DFT results

optB88-vdW predicts that orthorhombic ordered Rb0.5Li0.5TaO3 (Pmm2) has a conventional cell volume of 128.2 Å³ and a number of atoms in the cell of 10. PBEsol+D3 gives cubic CsHgCl3 (Pm-3m) a conventional cell volume of 147.2 Å³ and a number of atoms in the cell of 5. GGA-PBEsol gives tetragonal ordered Mg0.25Zn0.75O (P-4m2) a conventional cell volume of 94.38 Å³, a number of atoms in the cell of 8 and a volume per atom of 11.80 Å³. GGA-PBEsol gives monoclinic Sn2LiAg3H4 (C2) a conventional cell volume of 282.5 Å³ and a number of atoms in the cell of 20. MACE-MPA-0 (machine-learned potential) predicts that rhombohedral LaNi2In (R-3m) has a conventional cell volume (hexagonal axes) of 247.7 Å³ and a number of atoms in the cell of 12. GGA-PBEsol gives L12 TiCo3 a conventional cell volume (4 atoms) of 44.71 Å³. optB88-vdW gives trigonal RuPt2 (P-3m1) a conventional cell volume (3 atoms) of 45.32 Å³. GGA-PBEsol gives orthorhombic ZrSbSe (Immm) a conventional cell volume (Z = 4) of 271.3 Å³. r²SCAN predicts that NaAlSiO4 (I-4) has a conventional cell volume of 185.7 Å³ and a number of formula units Z of 2. PET-OMat-S (machine-learned potential) gives trigonal GeSi3 (P3m1) a conventional cell volume of 84.59 Å³ and a number of formula units Z of 1. GGA-PBEsol gives tetragonal RuNiAl2 (P4/mmm) a conventional cell volume of 50.12 Å³ and a number of formula units Z of 1. MACE-MPA-0 (machine-learned potential) gives tetragonal Zr4GaSi (I422) a conventional cell volume of 237.4 Å³ and a number of atoms in the cell of 12. r²SCAN gives orthorhombic Ba2Ta2O7 (Cmcm) a conventional cell volume of 650.8 Å³ and a number of atoms in the cell of 44. PBEsol+D3 gives tetragonal Rb2SBr4 (I4/mmm) a conventional cell volume of 500.2 Å³ and a number of atoms in the cell of 14. GGA-PBEsol predicts that monoclinic LaCuSTe (P21/c) has a conventional cell volume of 361.6 Å³ and a number of atoms in the cell of 16. GFN1-xTB (tight binding) predicts that orthorhombic In4GaP4Bi (Imm2) has a conventional cell volume of 560.2 Å³ and a number of formula units Z of 2.